First-principles data

With r²SCAN, we obtain for MgPt3(SO4)6 (R3) an upper limit of the phonon spectrum of 1314 cm⁻¹, a highest Γ-point LO phonon wavenumber of 1314 cm⁻¹, a first moment of the normalized phonon density of states of 508 cm⁻¹, a Debye characteristic temperature from the first moment of the phonon spectrum of 975 K, a width of the largest phonon bandgap of 213 cm⁻¹ and a ZPVE of 94.5 meV atom⁻¹.
Calculations on a Cd2HgMgSe4(001) slab (I-42m) (terminated by a half-occupied layer of Cd over 2 Se, from the bulk band edges) with HSE yield a surface electron affinity χ of 4.41 eV.
With GGA-PBEsol, we obtain for AuCaBaAs (F-43m) a hole conductivity effective mass (directional harmonic mean) of 0.238 m_e, a Voigt–Reuss–Hill shear modulus of 18.79 GPa, a Hill Young's modulus E_H of 49.84 GPa, a C11 of 94.52 GPa and a C12 of 24.47 GPa.
With r2SCAN+rVV10, we obtain for Ca4Te3S (P2/c) a mean atoms-in-molecules (AIM) basin volume for Ca of 14.4 Å³, a mean atoms-in-molecules (AIM) basin volume for Te of 47.4 Å³ and a mean atoms-in-molecules (AIM) basin volume for S of 37.1 Å³.
Calculations on the point defect Zr_Sc in Al3ScC3 (P63/mmc) (under the most favorable growth conditions for the defect) with r2SCAN with HSE06 band edges yield an E_f(q = +1, E_F = E_VBM) of -0.59 eV, an E_f(q = 0, E_F = E_VBM) of 0.15 eV, an E_f(q = -1, E_F = E_VBM) of 1.07 eV, an E_f(q = -2, E_F = E_VBM) of 2.08 eV and an E_f(q = -3, E_F = E_VBM) of 3.22 eV.
Calculations on a TeSe5(20-1) slab (C2) with r2SCAN+rVV10 yield a surface energy per unit area of 0.24 J m⁻².
Calculations on Zn4Sc3Y (P4/mmm) with r²SCAN yield a L* (CIELAB colour) of 75, a CIE a* of 2, a CIE b* of 2 and a CIELAB chroma C* of 3.
With r2SCAN with HSE06 band edges, we obtain for O vacancy in CaIn2O4 (Fd-3m) (in the growth that favours it most) (remark: further charges may be stable) a defect formation enthalpy with the Fermi energy at midgap of 0.46 eV.
Calculations on Rh3ScB2 (P6/mmm) with r2SCAN-L yield a density of states N(E) averaged over approximately E_F ± 0.4 eV of 0.437 states/eV per atom.
Calculations on GaCa2PN4 (I-4) with HSE yield a calculated min. direct gap of 5.33 eV, a calculated band gap with SOC of 5.03 eV, a ρ of 3.96 g/cm3 and an energy above the convex hull of competing phases of 84 meV atom⁻¹.
Calculations on Ta2Ni2Ru (P4/mbm) with r²SCAN yield an unscreened plasma energy of the conduction electrons of 3.71 eV, an unscreened plasma energy (minimum over polarisation directions) of 3.02 eV, a lowest volume plasmon energy E_p of 20.79 eV, a solar absorptivity of the opaque material of 44 %, a visible light transmittance of a 10 nm film of 17 % and a width of the hyperbolic region of 0.00 eV.
Calculations on Sr5B3O9Br (C2221) with HSE yield an ε_inf of 2.92, a refraction index of 1.71, an optical anisotropy Δn of 0.018, a normal-incidence reflectivity from ε_∞ of 0.068 and an optical polarizability of 25.1 Å³ per formula unit.
With r²SCAN, we obtain for Sn2Pd2NbSc (Pmn21) (absolute temperature 600 K) a grain-interior phonon thermal conductivity parallel to a at 100 nm grain size of 3.5 W/(m K), a lattice thermal conductivity κ_L of an individual 100 nm crystallite along the b axis of 2.9 W/(m K) and a phonon thermal conductivity in the c direction inside one 100 nm grain of 3.4 W/(m K).
Calculations on V substituting for Ti in SrTiIr (P4/nmm) (1 in 8) with GGA-PBEsol yield a density of states N(E) averaged over approximately E_F ± 0.4 eV of 0.932 states/eV per atom.
With LDA, we obtain for NbV2CrN4 (R3m) a density of states N(E) averaged over approximately E_F ± 0.2 eV of 0.768 states/eV per atom, a spin polarization near E_F of 2.01 % and a maximum spin magnetic moment on a single atom of 2.266 Bohr magnetons.
Calculations on AlFeB (Pmma) with r²SCAN yield a ρ of 5.34 g/cm3.